{"formula": "Sr2VO4", "sg": "I4/mmm, #139", "xc": "r2SCAN, quasi-harmonic to first order, at constant pressure, with the electrons' part, if any", "r2SCAN isobaric heat capacity at 300 K [J/(mol K)]": 149.8}
{"formula": "Mg2V2O7", "sg": "P-1", "xc": "r2SCAN, quasi-harmonic to first order, at constant pressure, with the electrons' part, if any", "r2SCAN isobaric heat capacity at 300 K [J/(mol K)]": 201, "experimental value": "heat capacity = 203.47 J/(mol K) (triclinic, 298 K)"}
{"formula": "Ni2GaO4", "sg": "Fd-3m, #227", "xc": "r2SCAN, quasi-harmonic to first order, at constant pressure, with the electrons' part, if any", "r2SCAN isobaric heat capacity at 300 K [J/(mol K)]": 140.0}
{"formula": "V3Cr3Al2", "sg": "Ia-3d, #230", "xc": "r2SCAN, quasi-harmonic to first order, at constant pressure, with the electrons' part, if any", "r2SCAN isobaric heat capacity at 300 K [J/(mol K)]": 184.8}
{"formula": "ZrAl4C4", "sg": "P-3m1", "xc": "r2SCAN, quasi-harmonic to first order, at constant pressure, with the electrons' part, if any", "r2SCAN isobaric heat capacity at 300 K [J/(mol K)]": 156.6}
{"formula": "Ni3Zn", "sg": "Pm-3m, #221", "xc": "r2SCAN, quasi-harmonic to first order, at constant pressure, with the electrons' part, if any", "r2SCAN isobaric heat capacity at 300 K [J/(mol K)]": 96.8}
{"formula": "scandium arsenate (ScAsO4)", "sg": "Cmmm, #65", "xc": "r2SCAN, quasi-harmonic to first order, at constant pressure, with the electrons' part, if any", "r2SCAN isobaric heat capacity at 300 K [J/(mol K)]": 108.6}
{"formula": "MgVO3", "sg": "Cmcm, #63", "xc": "r2SCAN, quasi-harmonic to first order, at constant pressure, with the electrons' part, if any", "r2SCAN isobaric heat capacity at 300 K [J/(mol K)]": 90.0}
{"formula": "ZrSn2O6", "sg": "Pbcn, #60", "xc": "r2SCAN, quasi-harmonic to first order, at constant pressure, with the electrons' part, if any", "r2SCAN isobaric heat capacity at 300 K [J/(mol K)]": 169.2}
{"formula": "Ba3Nb16O23", "sg": "Cmmm, #65", "xc": "r2SCAN, quasi-harmonic to first order, at constant pressure, with the electrons' part, if any", "r2SCAN isobaric heat capacity at 300 K [J/(mol K)]": 865}
{"formula": "EuFe4P12", "sg": "Im-3", "xc": "r2SCAN, quasi-harmonic to first order, at constant pressure, with the electrons' part, if any", "r2SCAN isobaric heat capacity at 300 K [J/(mol K)]": 362}
{"formula": "magnesium cobaltite (MgCo2O4)", "sg": "Pnma, #62", "xc": "r2SCAN, quasi-harmonic to first order, at constant pressure, with the electrons' part, if any", "r2SCAN isobaric heat capacity at 300 K [J/(mol K)]": 123.2}
{"formula": "Sc3CBi", "sg": "Pm-3m, #221", "xc": "r2SCAN, quasi-harmonic to first order, at constant pressure, with the electrons' part, if any", "r2SCAN isobaric heat capacity at 300 K [J/(mol K)]": 114.5}
{"formula": "MgSc2O4", "sg": "Fd-3m, #227", "xc": "r2SCAN, quasi-harmonic to first order, at constant pressure, with the electrons' part, if any", "r2SCAN isobaric heat capacity at 300 K [J/(mol K)]": 133.0}
{"formula": "anatase hafnium dioxide (HfO2)", "xc": "r2SCAN, quasi-harmonic to first order, at constant pressure, with the electrons' part, if any", "r2SCAN isobaric heat capacity at 300 K [J/(mol K)]": 57.6, "experimental value": "HfO2 (phase not stated): heat capacity = 60.3 J/(mol K) (298 K)"}
{"formula": "Nd3S4", "sg": "I4/mmm, #139", "xc": "r2SCAN, quasi-harmonic to first order, at constant pressure, with the electrons' part, if any", "r2SCAN isobaric heat capacity at 300 K [J/(mol K)]": 166.6}